| Formula | Space group | Theory | Remark | Result |
|---|---|---|---|---|
| Hf1 Mg4 Pt5 | P4/mmm, No. 123 | r2SCAN meta-GGA | elastically unstable | elastic constant (C11) 79.0 GPa; elastic constant (C12) 158 GPa; elastic constant (C13) 125 GPa; elastic constant (C33) 167 GPa; elastic constant (C44) 76.7 GPa; elastic constant (C66) 77.8 GPa |
| Ag1 Ir1 S2 | P2<sub>1</sub>/m, No. 11 | r2SCAN meta-GGA | - | elastic constant (C11) 165 GPa; elastic constant (C12) 63.9 GPa; elastic constant (C13) 73.8 GPa; elastic constant (C22) 164 GPa; elastic constant (C23) 73.2 GPa; elastic constant (C33) 247 GPa |